According to r2SCAN+U+rVV10, CoSbF6 (space group #2) has a net magnetisation per formula unit of 0.00 μB. At the r²SCAN level, MnFe3Si4 (space group #146) shows a net magnetisation per formula unit of 5.08 μB. According to PBEsol, Pd4Mn5PtNi4 (space group #38) (remark: not the ground state) has a net magnetisation per formula unit of 22.82 μB. According to r²SCAN, TaRe (space group #221) has a net magnetisation per formula unit of 0.00 μB.